Calculations on Cu vacancy in SrCuSbOSe2 (P21/m) with HSE06 yield a (0/-) charge transition level above the VBM of 0.06 eV and a (0/-) charge transition level below the CBM of 1.81 eV.
Calculations on a Ti substitutional on Ta ($\mathrm{Ti_{Ta}}$) in monoclinic Ba$_{2}$BiO$_{6}$Ta (C2/m, monoclinic) with r2SCAN with HSE06 band edges (remark: The perfect crystal gains by a distortion that a defect or a carrier set off in another calculation, so it is probably unstable at 0 K, and these numbers are for the undistorted form) yield a (-/2-) charge transition level above the VBM of 3.20 eV and a (-/2-) charge transition level below the CBM of 0.34 eV.
With DD-RSH-CAM, we obtain for a F substitutional on S ($\mathrm{F_{S}}$) in tetragonal Al$_{2}$CS (P$\bar{4}$m2, tetragonal) a (+/0) charge transition level above the VBM of 1.49 eV and a (+/0) charge transition level below the CBM of 0.04 eV.
With r2SCAN with HSE06 band edges, we obtain for a native O interstitial ($\mathrm{O_{i}}$) in monoclinic Cr$_{2}$GaO$_{8}$Rb (C2/m, monoclinic) (remark: further charges may be stable) a (+/0) charge transition level above the VBM of 1.71 eV, a (+/0) charge transition level below the CBM of 2.05 eV, a (0/-) charge transition level above the VBM of 3.38 eV and a (0/-) charge transition level below the CBM of 0.39 eV.
With DD-RSH-CAM, we obtain for a Sb monovacancy ($\mathrm{V_{Sb}}$) in double perovskite O$_{6}$SbSr$_{2}$Y (remark: further charges may be stable) a (-/5-) charge transition level above the VBM of 3.68 eV and a (-/5-) charge transition level below the CBM of 3.65 eV.
Calculations on an Al substitutional on Mg ($\mathrm{Al_{Mg}}$) in monoclinic BaMg$_{3}$N$_{4}$Ti (Cm, monoclinic) (Wyckoff position 2a (0.65, 0, 0.83)) with DD-RSH-CAM (remark: further charges may be stable) yield a (+/0) charge transition level above the VBM of 3.31 eV.
With HSE06, we obtain for a Fe interstitial ($\mathrm{Fe_{i}}$) in cubic CdS (F$\bar{4}$3m, cubic) (remark: further charges may be stable) a (2+/+) charge transition level above the VBM of 1.77 eV and a (2+/+) charge transition level below the CBM of 0.34 eV.
With DD-RSH-CAM, we obtain for a Mg substitutional on Sc ($\mathrm{Mg_{Sc}}$) in monoclinic F$_{8}$Sc$_{2}$Sr (C2/m, monoclinic) a (0/-) charge transition level above the VBM of 3.51 eV and a (0/-) charge transition level below the CBM of 8.43 eV.
Calculations on the Zn-Te pair ($\mathrm{Zn_{Si}}$–$\mathrm{Te_{Si}}$) in diamond cubic Si (Fd$\bar{3}$m, cubic) with r2SCAN yield a (+/0) charge transition level above the VBM of -0.07 eV.
With r2SCAN with HSE06 band edges, we obtain for a Li substitutional on Mg ($\mathrm{Li_{Mg}}$) in cordierite (Al$_{4}$Mg$_{2}$O$_{18}$Si$_{5}$) (remark: further charges may be stable) a (0/-) charge transition level above the VBM of 1.86 eV and a (0/-) charge transition level below the CBM of 4.86 eV.
With r2SCAN with HSE06 band edges, we obtain for Al on Ta's site in AlTaO4 (Pbcn) (remark: further charges may be stable) a (-/2-) charge transition level above the VBM of 1.76 eV and a (-/2-) charge transition level below the CBM of 3.19 eV.
With PBE0, we obtain for a Ta substitutional on Hf ($\mathrm{Ta_{Hf}}$) in ferroelectric orthorhombic HfO$_{2}$ (remark: some electrons of Ta_Hf(-3) may be the host's own) a (-/3-) charge transition level above the VBM of 5.73 eV.
Calculations on W on Sr's site in Sr3W2O9 (C2/c) (site 4e at 0 0.24 0.25) with HSE06 yield a (4+/3+) charge transition level above the VBM of 3.12 eV and a (4+/3+) charge transition level below the CBM of 1.17 eV.
With DD-RSH-CAM, we obtain for a Zn substitutional on Li ($\mathrm{Zn_{Li}}$) in hexagonal H$_{7}$LiMg$_{2}$Ru (P6$_{3}$/mmc, hexagonal) a (+/-) charge transition level above the VBM of 4.75 eV and a (+/-) charge transition level below the CBM of 1.30 eV.
Calculations on a Ho substitutional on La ($\mathrm{Ho_{La}}$) in layered perovskite La$_{2}$O$_{7}$Ti$_{2}$ (P2$_{1}$, monoclinic) (Wyckoff position 2a (0.28, 0.1, 0.61)) with HSE06 (remark: 4f levels left out) yield a (0/-) charge transition level above the VBM of 4.07 eV and a (0/-) charge transition level below the CBM of 0.49 eV.
With r2SCAN with HSE06 band edges, we obtain for a Sb substitutional on Se ($\mathrm{Sb_{Se}}$) in cubic PRhSe (P2$_{1}$3, cubic) a (0/-) charge transition level above the VBM of 0.01 eV and a (0/-) charge transition level below the CBM of 1.84 eV.
With r2SCAN with HSE06 band edges, we obtain for Sc on Sb's site in Ba2ScSbO6 (Fm-3m) a (-/2-) charge transition level above the VBM of 1.08 eV and a (-/2-) charge transition level below the CBM of 4.26 eV.
Calculations on N on O's site in BaAl4O7 (Pmn21) (site 4b at 0.22 0.86 0.33) with HSE06 yield a (3+/2+) charge transition level above the VBM of 1.13 eV, a (3+/2+) charge transition level below the CBM of 4.93 eV, a (0/-) charge transition level above the VBM of 2.42 eV and a (0/-) charge transition level below the CBM of 3.64 eV.
Calculations on a N substitutional on O ($\mathrm{N_{O}}$) in tetragonal Cd$_{5}$OS$_{4}$ (I$\bar{4}$m2, tetragonal) with r2SCAN with HSE06 band edges yield a (0/-) charge transition level above the VBM of 1.58 eV and a (0/-) charge transition level below the CBM of 0.16 eV.
With r2SCAN with HSE06 band edges, we obtain for a H interstitial ($\mathrm{H_{i}}$) in trigonal NaP$_{2}$RbZn$_{2}$ (P$\bar{3}$m1, trigonal) (remark: further charges may be stable) a (+/-) charge transition level above the VBM of 0.72 eV and a (+/-) charge transition level below the CBM of 0.90 eV.
Calculations on the Si-C pair ($\mathrm{Si_{Al}}$–$\mathrm{C_{Al}}$) in corundum (Al$_{2}$O$_{3}$) with HSE06 (remark: C_Al–Si_Al(-2) has rearranged away from the named sites; the host may rearrange around C_Al–Si_Al(-2); C_Al–Si_Al(-3) has rearranged away from the named sites; the host may rearrange around C_Al–Si_Al(-3)) yield a (2-/3-) charge transition level above the VBM of 6.00 eV and a (2-/3-) charge transition level below the CBM of 2.11 eV.
Calculations on N on O's site in Ag2InGaO4 (P-3m1) (site 2d at 1/3 2/3 0.42) with HSE06 (remark: further charges may be stable) yield a (0/-) charge transition level above the VBM of 0.74 eV and a (0/-) charge transition level below the CBM of 1.01 eV.
Calculations on an In monovacancy ($\mathrm{V_{In}}$) in tetragonal AgInS$_{2}$ with HSE06 (remark: further charges may be stable) yield a (-/3-) charge transition level above the VBM of 1.51 eV and a (-/3-) charge transition level below the CBM of 0.02 eV.
Calculations on an In monovacancy ($\mathrm{V_{In}}$) in orthorhombic As$_{4}$Ca$_{3}$In$_{2}$ (Pnnm, orthorhombic) with r2SCAN+rVV10 with HSE06 band edges (remark: further charges may be stable) yield a (+/-) charge transition level above the VBM of 0.23 eV, a (+/-) charge transition level below the CBM of 0.65 eV, a (2-/3-) charge transition level above the VBM of 0.60 eV and a (2-/3-) charge transition level below the CBM of 0.27 eV.
Calculations on a native O interstitial ($\mathrm{O_{i}}$) in triclinic O$_{6}$Sb$_{2}$W (P$\bar{1}$, triclinic) with r2SCAN with HSE06 band edges (remark: further charges may be stable) yield a (2+/0) charge transition level above the VBM of 0.64 eV, a (2+/0) charge transition level below the CBM of 1.80 eV and a (0/2-) charge transition level above the VBM of 1.99 eV.
Calculations on a native O interstitial ($\mathrm{O_{i}}$) in tetragonal AgBiCr$_{2}$O$_{8}$ (I$\bar{4}$, tetragonal) with r2SCAN with HSE06 band edges (remark: By its imaginary polar vibration the perfect crystal would distort at 0 K, and these numbers are for the undistorted form) yield a (0/2-) charge transition level above the VBM of 1.66 eV and a (0/2-) charge transition level below the CBM of 0.88 eV.
With r2SCAN+rVV10 with HSE06 band edges, we obtain for Cd vacancy in KCdSb (P4/nmm) a (0/-) charge transition level above the VBM of 0.03 eV, a (0/-) charge transition level below the CBM of 0.34 eV, a (-/2-) charge transition level above the VBM of 0.12 eV and a (-/2-) charge transition level below the CBM of 0.25 eV.
With r2SCAN with HSE06 band edges, we obtain for an Al substitutional on Ti ($\mathrm{Al_{Ti}}$) in triclinic HfO$_{8}$Ti$_{3}$ (P$\bar{1}$, triclinic) (2i Wyckoff site with reduced coordinates (0.23, 0.79, 0.52)) a (+/-) charge transition level above the VBM of 0.83 eV and a (+/-) charge transition level below the CBM of 3.23 eV.
With r2SCAN+rVV10 with HSE06 band edges, we obtain for N on As's site in Ba2Sr3As4 (P21/c) (site 4e at 0.4 0.53 0.68) (remark: further charges may be stable) a (2+/0) charge transition level above the VBM of 0.01 eV and a (2+/0) charge transition level below the CBM of 1.28 eV.
Calculations on a substitutional Dy impurity at the Ge site in α-germanium telluride (R3m) with r2SCAN+rVV10 with HSE06 band edges (remark: further charges may be stable; 4f levels left out) yield a (+/0) charge transition level above the VBM of 0.72 eV and a (+/0) charge transition level below the CBM of 0.00 eV.
With r2SCAN+rVV10 with HSE06 band edges, we obtain for a H interstitial ($\mathrm{H_{i}}$) in orthorhombic S$_{3}$Sb$_{2}$ a (+/-) charge transition level above the VBM of 1.27 eV and a (+/-) charge transition level below the CBM of 0.55 eV.
Calculations on a Si substitutional on B ($\mathrm{Si_{B}}$) in hexagonal BMg$_{3}$N$_{3}$ with DD-RSH-CAM yield a (+/0) charge transition level above the VBM of 1.17 eV, a (+/0) charge transition level below the CBM of 2.37 eV, a (0/-) charge transition level above the VBM of 2.27 eV and a (0/-) charge transition level below the CBM of 1.27 eV.